SrNbO3 [Cmcm] was studied in DFT (r2SCAN), where its shear modulus G equals 87 GPa and its elastic modulus (E) equals 224 GPa.

Within r2SCAN+rVV10, Ga2AlAsTe3 [Cc] is found to have a shear modulus G of 26 GPa and an elastic modulus (E) of 65 GPa.

Y3Ag3Bi4 [I-43d] was studied in r2SCAN+rVV10, where its shear modulus G equals 34.7 GPa, its elastic modulus (E) equals 89.5 GPa, its negative ratio of transverse to axial strain equals 0.29, its density ρ equals 9.24 g/cm^3, its hydrostatic bulk modulus equals 70.7 GPa and its universal anisotropy index A^U equals 0.02.

Ta3NbMn4 [Pmmm] was studied in DFT (r2SCAN), where its shear modulus G equals 123 GPa, its elastic modulus (E) equals 317 GPa, its negative ratio of transverse to axial strain equals 0.29, its density ρ equals 12.6 g/cm^3, its hydrostatic bulk modulus equals 249 GPa and its universal anisotropy index A^U equals 0.54.